Calculated properties

When YGeTe in P4/nmm is calculated with r2SCAN, the total magnetic moment is 0.00 μB/formula unit.
We ran r²SCAN+rVV10 on UO2(OH)2·H2O in Ama2 and found that its net magnetic moment is 0.00 μB per formula unit.